Computed values

| Compound | Space group | Functional | Result |
|---|---|---|---|
| ZrSiC₂ | P6₃mc | GGA-PBEsol | volume of the unit cell 105.6 Å³; number of formula units Z 2 |
| LaNiGa3 | I-4m2 | r²SCAN | unit cell volume (10 atoms) 186.0 Å³ |
| Rb₃KIn₄P₄H₄ | R3m | r²SCAN | unit cell volume (hexagonal axes) 1182 Å³; number of formula units Z 3 |
| SnGe | R3̄m | GGA-PBE | cell volume V (hexagonal axes) 360.3 Å³; number of formula units Z 6; volume per atom 30.03 Å³ |
| CaLu₂O₄ | Fd3̄m | r2SCANh | unit-cell volume (Z = 8) 836.1 Å³; volume per atom 14.93 Å³ |
| MgYAl₄ | P3̄m1 | SCAN | cell volume V 231.1 Å³; number of formula units Z 2; volume per atom 19.26 Å³ |
| Ra₂NiCl₆ | Fm3̄m | r2SCAN+U+rVV10 | unit cell volume 908.6 Å³; number of atoms in the cell 36; volume per atom 25.24 Å³ |
| ordered Si₀.₅Ge₀.₅O₂ | P2/c | r²SCAN | unit cell volume (12 atoms) 100.4 Å³ |
| CdZnPb₂As₄ | I4̄ | r²SCAN | cell volume V 452.6 Å³; number of formula units Z 2 |
| NaSiBO₄ | Pca2₁ | r²SCAN | cell volume V (56 atoms) 594.2 Å³ |
| BaN₂ (barium pernitride) | Pnma | r2SCAN+D3 | unit cell volume 219.1 Å³; number of atoms in the cell 12 |
| 2H-tungsten diselenide | - | r2SCAN+D4 | cell volume 124.9 Å³; number of formula units Z 2; volume per atom 20.82 Å³ |
| SrPd₂Bi₂ | P2₁/m | r2SCAN+rVV10 | cell volume V (10 atoms) 251.2 Å³ |
| ordered Al₀.₇₅Ga₀.₂₅Sb₀.₇₅As₀.₂₅ | R3m | PET-MAD-S 1.6 (machine-learned potential) | volume of the unit cell (hexagonal axes, 24 atoms) 664.2 Å³ |
| OsRu8As6 | R-3 | r²SCAN | unit cell volume (hexagonal axes) 688.1 Å³; number of atoms in the cell 45 |
| In6P3SbAs2 | Cm | r2SCAN+D3(BJ)-ATM | volume of the unit cell (24 atoms) 666.5 Å³ |